Q: What does BLYP give for zircon-type lutetium phosphate?
A: The unit cell volume is 290.6 Å³ and the number of formula units Z is 4.

Q: What does HSE06+D3(BJ) give for carbon ditelluride (Pbcn)?
A: The cell volume V is 372.3 Å³ and the number of atoms in the cell is 12.

Q: What does DFT (r2SCAN) give for Pt3B2 (R-3c)?
A: The unit cell volume (hexagonal axes) is 368.4 Å³ and the number of atoms in the cell is 30.

Q: What does DFT-PBEsol give for InGaAlP3 (P3m1)?
A: The unit cell volume is 262.9 Å³ and the number of atoms in the cell is 12.

Task: estimate the vdW-DF2 result for Ba2AuAs (Fm-3m).
Answer: conventional cell volume (16 atoms) 561.0 Å³ and volume per atom 35.07 Å³

Q: What does DFT (r2SCAN) give for antifluorite potassium hexabromoiridate(IV)?
A: The volume of the conventional unit cell (36 atoms) is 1091 Å³.

Q: What does DFT-PBE give for Y2ScInN4 (Cm)?
A: The volume of the conventional unit cell is 217.1 Å³ and the number of atoms in the cell is 16.

Q: What does DFT (r2SCAN) give for BeCd4Se4S (I-4)?
A: The unit-cell volume (20 atoms) is 507.9 Å³ and the volume per atom is 25.40 Å³.

Task: estimate the BEEF-vdW result for CsNaTlBi (R3m).
Answer: volume of the unit cell (hexagonal axes) 544.6 Å³ and number of formula units Z 3

Q: What does optB88-vdW give for C (R-3m)?
A: The unit cell volume (hexagonal axes) is 108.9 Å³ and the number of atoms in the cell is 12.

Task: estimate the DFT-PBE result for rock-salt SnSb (Fm-3m).
Answer: unit cell volume (8 atoms) 237.1 Å³ and volume per atom 29.64 Å³

Task: estimate the r2SCAN+U result for Ni37Ir2O40 (P-1).
Answer: unit cell volume 738.6 Å³ and number of formula units Z 1

Q: What does DFT-PBEsol give for NaTlSe2 (R-3m)?
A: The cell volume V (hexagonal axes, 12 atoms) is 300.1 Å³.

Task: estimate the DFT (r2SCAN) result for GaIn3P2Sb2 (Amm2).
Answer: unit cell volume 459.5 Å³ and number of formula units Z 2

Task: estimate the DFT (r2SCAN) result for Mo2Sb3 (C2/m).
Answer: cell volume V 425.1 Å³ and number of atoms in the cell 20

Task: estimate the hybrid DFT (HSE06) result for BaAg2PtSi (I4mm).
Answer: volume of the conventional unit cell 224.0 Å³ and number of atoms in the cell 10